First-principles data

At the r²SCAN+rVV10 with HSE06 band edges level, Si3Ge(110) [diamond structure (100)] covered by HoS(100) (remark: this method failed a lab check: a barrier's change between two metals on one substrate; 4f levels left out) shows a Schottky barrier to the conduction band of 0.495 eV and a Schottky barrier to the valence band of 0.330 eV.
At the r²SCAN+rVV10 level, Pm-3m YPt3(111) on P-3m1 SrMg2As2(0001) shows a shortest interfacial contact distance of 2.46 angstrom and a dipole potential step across the interface of 0.926 eV.
According to DD-RSH-CAM, Te on Zn's site in Zn2TeS (Cm) (site 2a at 0.23 0 0.75) has a double donor level (2+/+) above Ev of 0.31 eV, a double donor level (2+/+) below Ec of 2.23 eV, a donor level (+/0) above Ev of 0.95 eV, a donor level (+/0) below Ec of 1.59 eV, an acceptor level (0/-) above Ev of 1.63 eV and an acceptor level (0/-) below Ec of 0.91 eV.
According to r2SCAN, CaNi5Ge3 (P4/mbm) has a ΔHf of -0.42 eV per atom.
According to MGGAC, Mg2In2S2Se3 (P-3m1) has an orientationally averaged effective hole mass (harmonic average) of 0.716 mₑ.
According to HSE06+D3, Cd5OS4 (Cmc2_1) has a calculated electronic band gap of 1.55 eV.
According to HSE06 + spin-orbit coupling, the InGaSb (In fraction 0.125)/InAlAs (In fraction 0.9375) interface, pseudomorphic on AlAs0.3125Sb0.6875(001) has a band offset CBM(second layer) − CBM(first layer) of -0.805 eV, a band offset VBM(first layer) − VBM(second layer) of 0.740 eV, a calculated bandgap of the first layer of 0.509 eV and a calculated bandgap of the second layer of 0.445 eV.
According to HSE06, the (100) surface of BaCaCdPAs (Cmc21) (6.5 Å film) has an E_surf of 0.87 J/m².